DFT results

compound  symmetry  theory  result
Pa₄CeO₁₀  I4/mmm  r2SCAN meta-GGA  magnitude of the Ce spin magnetic moment with spin-orbit coupling 0.82 μB; magnitude of the Pa spin magnetic moment with spin-orbit coupling 0.01 μB
Ni4Pt5Zn  P4/mmm  r2SCAN meta-GGA  magnitude of the Ni spin magnetic moment with spin-orbit coupling 0.96 μB; net spin magnetic moment including spin–orbit interaction 5.08 μB per formula unit
SnCu₂RbCl₈  P1̄  r2SCAN+U+rVV10  magnitude of the Cu spin magnetic moment with spin-orbit coupling 0.32 μB
Mn₂CuTl₃Cl₉  C2/m  r2SCAN+U  magnitude of the Cu spin magnetic moment with spin-orbit coupling 0.49 μB; magnitude of the Mn spin magnetic moment with spin-orbit coupling 4.36 μB
NpSrNa₂Br₈  P2/m  r2SCAN+rVV10  magnitude of the Np spin magnetic moment with spin-orbit coupling 2.83 μB; net spin magnetic moment including spin–orbit interaction 2.88 μB per formula unit
Ni14PtCu  Amm2  r2SCAN meta-GGA  magnitude of the Pt spin magnetic moment with spin-orbit coupling 0.28 μB; net spin magnetic moment including spin–orbit interaction 10.60 μB per formula unit
PaNiLiO₄  Imma  r2SCAN+U  magnitude of the Ni spin magnetic moment with spin-orbit coupling 1.68 μB
Cu₂Pt₇Pd₃  P2/m  r2SCAN meta-GGA  magnitude of the Pd spin magnetic moment with spin-orbit coupling 0.00 μB; magnitude of the Pt spin magnetic moment with spin-orbit coupling 0.00 μB
CrLaSbO₆  Cc  r2SCAN+U  magnitude of the Cr spin magnetic moment with spin-orbit coupling 1.68 μB
IrCo₃Fe  C2/m  r2SCAN meta-GGA  magnitude of the Fe spin magnetic moment with spin-orbit coupling 3.01 μB; magnitude of the Co spin magnetic moment with spin-orbit coupling 2.02 μB; magnitude of the Ir spin magnetic moment with spin-orbit coupling 0.79 μB; net spin magnetic moment including spin–orbit interaction 9.43 μB per formula unit
Co3Cr3Sb2O16  P1  r2SCAN+U  magnitude of the Cr spin magnetic moment with spin-orbit coupling 1.75 μB; net spin magnetic moment including spin–orbit interaction 7.00 μB per formula unit
PtPd₁₄Fe  Amm2  r2SCAN meta-GGA  magnitude of the Fe spin magnetic moment with spin-orbit coupling 3.60 μB; magnitude of the Pt spin magnetic moment with spin-orbit coupling 0.45 μB; net spin magnetic moment including spin–orbit interaction 8.64 μB per formula unit
IrCsO₄  I4₁/a  r2SCAN meta-GGA  magnitude of the Ir spin magnetic moment with spin-orbit coupling 0.54 μB; magnitude of the O spin magnetic moment with spin-orbit coupling 0.24 μB
NbCs₂I₄Cl₂  I4/mmm  r2SCAN+rVV10  magnitude of the Nb spin magnetic moment with spin-orbit coupling 0.60 μB
FrAm2Ta3O10  P4/mmm  r2SCAN meta-GGA  magnitude of the Am spin magnetic moment with spin-orbit coupling 6.00 μB
PuLi₂O₄  Pnma  r2SCAN meta-GGA  magnitude of the Pu spin magnetic moment with spin-orbit coupling 1.75 μB; net spin magnetic moment including spin–orbit interaction 1.90 μB per formula unit